Calculated properties

YBeH<sub>2</sub>BO<sub>5</sub> [P2<sub>1</sub>/c]
functional: a learned potential, on a structure that the potential relaxed and DFT didn't
volume by a learned potential, on a structure that it relaxed and DFT didn't: 8.07 Å³ per atom
formation energy by a learned potential, on a structure that it relaxed and DFT didn't: -2.662 eV per atom
energy above rivals by a learned potential, on a structure that it relaxed and DFT didn't: 65 meV per atom

GeTa4S4 [P4/mcc]
functional: a learned potential, on a structure that the potential relaxed and DFT didn't
volume by a learned potential, on a structure that it relaxed and DFT didn't: 18.15 Å³ per atom
formation energy by a learned potential, on a structure that it relaxed and DFT didn't: -0.714 eV per atom
energy above rivals by a learned potential, on a structure that it relaxed and DFT didn't: 311 meV per atom